Simulation summary

At the PBEsol level, YTiNi (Pnma, no. 62) shows a volume of the conventional unit cell (12 atoms) of 221.0 Å³.

At the PET-OMat-S (machine-learned potential) level, Mg4PdZn2 (R-3m, no. 166) shows a cell volume V (hexagonal axes) of 398.8 Å³ and a number of formula units Z of 3.

According to rVV10, ordered Ga0.5Al0.5Se0.5S0.5 (P-3m1, no. 164) has a cell volume V of 192.3 Å³ and a number of atoms in the cell of 8.

At the PET-OMat-S (machine-learned potential) level, TiMoTaC3 (C2, no. 5) shows a volume of the unit cell (Z = 2) of 127.2 Å³ and a volume per atom of 10.60 Å³.

At the r²SCAN+U level, CaCo4O8 (C2/m) shows a volume of the unit cell of 237.9 Å³ and a number of formula units Z of 2.

At the B3LYP level, TlTaS3 (Pnma, no. 62) shows a unit cell volume of 525.4 Å³, a number of formula units Z of 4 and a volume per atom of 26.27 Å³.

At the r²SCAN+D4 level, ordered CdSe0.5S0.5 (P3m1, no. 156) shows a cell volume V of 107.1 Å³ and a number of atoms in the cell of 4.

At the r2SCAN level, Fe2GeS4 (I-42m, no. 121) shows a unit cell volume (14 atoms) of 291.9 Å³ and a volume per atom of 20.85 Å³.

According to r2SCAN, Ca3Ni6GaB2 (R-3m) has a unit-cell volume (hexagonal axes, Z = 3) of 491.4 Å³.

At the PBEsol level, tetragonal BaTiO3 shows a unit cell volume of 63.76 Å³, a number of atoms in the cell of 5 and a volume per atom of 12.75 Å³.

At the r2SCAN level, BiIr2O6 (P-31m, no. 162) shows a volume of the conventional unit cell (9 atoms) of 115.6 Å³.

According to MACE-MPA-0 (machine-learned potential), cubic Ba2BiTaO6 has a volume of the unit cell of 659.4 Å³, a number of formula units Z of 4 and a volume per atom of 16.49 Å³.

According to r²SCAN+U+rVV10, K3AgMn2Br8 (P-3m1, no. 164) has a unit cell volume (14 atoms) of 465.8 Å³.

According to r2SCAN, WV2C3 (Cm, no. 8) has a conventional cell volume of 115.8 Å³, a number of atoms in the cell of 12 and a volume per atom of 9.648 Å³.

According to PBE, SbPbO2 (P63/mmc, no. 194) has a volume of the conventional unit cell (Z = 2) of 156.1 Å³.

According to HSE06, AlBiTe2 (C2/c, no. 15) has a unit cell volume (Z = 4) of 496.6 Å³.